Simulation summary

With r2SCAN+rVV10 with HSE06 band edges, we obtain for Mn on In's site in AgIn2AsS2 (I-4m2) a transition level above valence band (0/-1) of 0.53 eV and a transition level below conduction band (0/-1) of 0.26 eV.